r2SCAN with HSE06 band edges predicts that the ZrSi2/AlAs(001) interface (remark: this method failed a lab check: a barrier's change between two contacts on one III–V crystal; this method failed a lab check: a barrier's change between two nitrides or other such compounds on Si or Ge) has an electron Schottky barrier of 1.03 eV and a hole Schottky barrier of 0.958 eV.

r2SCAN+rVV10 with HSE06 band edges gives I-4 Ni3P(100) on I-42d CuPN2(101) (remark: this method failed a lab check: a barrier's change between two metals on one substrate) an electron Schottky barrier of 2.05 eV and a hole Schottky barrier of 1.24 eV.

r2SCAN+rVV10 with HSE06 band edges gives monolayer SnSe2 on Cr(100) (remark: the sheet didn't stay whole; this method failed a lab check: a barrier's change between two contacts, against spectra) an electron Schottky barrier of 0.325 eV and a hole Schottky barrier of 1.11 eV.

r2SCAN+rVV10 with HSE06 band edges gives P6/mmm TiB2(10-11) on Fm-3m MgO(100), fit 2 (remark: this method failed a lab check: a barrier's change between two metals on one substrate) an electron Schottky barrier of 3.34 eV and a hole Schottky barrier of 3.36 eV.

r2SCAN+rVV10 with HSE06 band edges gives P63/mmc Sm(0001) on Cmcm YBO3(100) (remark: this method failed a lab check: a barrier's change between two metals on one substrate; 4f levels left out) an electron Schottky barrier of 2.20 eV and a hole Schottky barrier of 4.91 eV.

Experimentally, Ni on SiC (6H) has a Schottky barrier for electrons of 1.5 eV ((0001) face, n-type, Si-face, as-deposited contact) and a Schottky barrier for holes of 1.62 eV (300 K, p-type, linear fit in T, I-V). r2SCAN with HSE06 band edges gives the Ni/6H-SiC(0001) interface (remark: this method failed its lab check) an electron Schottky barrier of 1.32 eV and a hole Schottky barrier of 1.59 eV.

r2SCAN+rVV10 with HSE06 band edges gives Rh(111) on La2SiO5(−101) (X1 oxyorthosilicate structure) an electron Schottky barrier of 3.21 eV.

r2SCAN with HSE06 band edges gives PdBi2 on 4H-SiC(000-1) (remark: this method failed its lab check) an electron Schottky barrier of 1.11 eV and a hole Schottky barrier of 2.03 eV.